Calculated properties

DFT-HSE06 run on tribarium diantimonide [R-3c] finished: computed band gap Eg = 1.52 eV
DFT-HSE06 run on arsenic pentaselenide [Fdd2] finished: computed band gap Eg = 2.39 eV
TASK run on Rb2AgNiF6 [Fm-3m] finished: computed band gap Eg = 0.00 eV
DFT-HSE06 run on NaAuAl2Se4 [I-4] finished: computed band gap Eg = 1.98 eV
DFT-PBEsol run on HP-bismuth oxide [P31c] finished: computed band gap Eg = 1.53 eV [experimental value: Bi2O3 (α, monoclinic, P21/c): band gap = 2.8 eV]
DFT-HSE06 run on lead(II) arsenate [P2_1/c] finished: computed band gap Eg = 4.72 eV
HSE06+D3 run on CS14 [R-3m], under 1 GPa pressure finished: computed band gap Eg = 3.53 eV
DFT-r2SCAN run on FeAu2Sb [I4/mmm] (remark: not the ground state) finished: computed band gap Eg = 0.00 eV
GAM run on Na2AgBiS4 [P2] finished: computed band gap Eg = 0.00 eV
RS-DDH run on K2OsO2BrCl3 [Fmm2] finished: computed band gap Eg = 5.01 eV
DFT-r2SCAN run on Mg2Pd8Ag [C2/m] finished: computed band gap Eg = 0.00 eV
DFT-HSE06 run on K4Pa3NbO12 [Im-3m] finished: computed band gap Eg = 4.79 eV